First-principles data

With PBEsol+D3(BJ), we obtain for Cd2SSe in P3m1 a unit-cell volume of 102.8 Å³ and a number of formula units Z of 1.

Calculations on CdZn7Cs2P2As4 in Fmm2 with N12 yield a unit-cell volume of 1435 Å³ and a number of atoms in the cell of 64.

With PBEsol, we obtain for Co2Fe2Mn3 in Fmmm a unit-cell volume (28 atoms) of 299.1 Å³.

With PBEsol, we obtain for Pd3Ni3V2 in Fmmm a unit-cell volume of 402.6 Å³ and a number of atoms in the cell of 32.

With PBEsol, we obtain for AlYLu2O6 in R-3 a unit-cell volume (hexagonal axes, 30 atoms) of 366.3 Å³.

Calculations on Al3CuY2 in Cm with r2SCAN yield a unit-cell volume of 243.4 Å³, a number of formula units Z of 2 and a volume per atom of 20.28 Å³.

Calculations on W2MoTa in Fm-3m with PBEsol yield a unit-cell volume (Z = 4) of 256.2 Å³.

Calculations on Sc3CdIr4Rh4Al4 in P-43m with SevenNet-0 (machine-learned potential) yield a unit-cell volume (Z = 1) of 244.5 Å³ and a volume per atom of 15.28 Å³.